BiGaO3 (space group Pmc21) | HSE06 | cell volume V: 129.2 Å³ | number of formula units Z: 2
tetragonal CdLiAgSiSe₄ (space group I-4, no. 82) | vdW-DF3-opt1 | conventional cell volume (16 atoms): 389.1 Å³ | volume per atom: 24.32 Å³
orthorhombic PbCaGeO₄ (space group Pnma, no. 62) | r²SCAN+rVV10 | unit-cell volume (Z = 4): 441.0 Å³
AgNaSn2Br6 (space group R3) | HSE06 | volume of the unit cell (hexagonal axes, Z = 3): 1043 Å³
tetragonal AlGaMgS₄ (space group I-4, no. 82) | r2SCAN | unit cell volume (14 atoms): 310.1 Å³
monoclinic InK₄BrCl₄ (space group Cm, no. 8) | PET-OMAD-S (machine-learned potential) | volume of the unit cell (Z = 2): 627.9 Å³
NbSSe (space group P3m1) | GFN1-xTB (tight binding) | conventional cell volume: 195.0 Å³ | number of atoms in the cell: 12 | volume per atom: 16.25 Å³
HgF2 (space group Fm-3m) | PET-OMat (a learned potential that was trained on PBE), at its own relaxed structure and not DFT's | unit cell volume (Z = 4): 180.5 Å³
orthorhombic CuSrBaGe₃ (space group Fmmm, no. 69) | r2SCAN | cell volume V (48 atoms): 1218 Å³
LiHgUCl6 (space group P312) | r²SCAN+rVV10 | unit cell volume (9 atoms): 293.9 Å³
orthorhombic CdErCsTe₃ (space group Cmcm, no. 63) | r²SCAN+rVV10 | cell volume (Z = 4): 878.4 Å³ | volume per atom: 36.60 Å³
orthorhombic UTeSe (space group Pnma, no. 62) | r²SCAN+rVV10 | cell volume V: 315.4 Å³ | number of formula units Z: 4
trigonal Mn₅Ni₃ZnF₁₈ (space group P321, no. 150) | r²SCAN+U | volume of the conventional unit cell: 325.1 Å³ | number of atoms in the cell: 27 | volume per atom: 12.04 Å³
tetragonal YLaMg (space group I4mm, no. 107) | PBEsol | conventional cell volume: 709.3 Å³ | number of atoms in the cell: 24 | volume per atom: 29.56 Å³
orthorhombic Co₂RhIr₂ (space group Cmcm, no. 63) | PBEsol | volume of the conventional unit cell: 248.9 Å³ | number of formula units Z: 4 | volume per atom: 12.45 Å³
cubic InCoTaLi (space group F-43m, no. 216) | r²SCAN+rVV10 | conventional cell volume: 225.8 Å³ | number of formula units Z: 4